Simulation summary

r²SCAN, from the Fermi surface predicts that NiAs-type ScTe has a mean free-carrier plasma frequency ωpl of 3.09 eV.

r²SCAN, from the Fermi surface predicts that GaNi2Sc7 (space group Pmmn) has a mean free-carrier plasma frequency ωpl of 0.96 eV.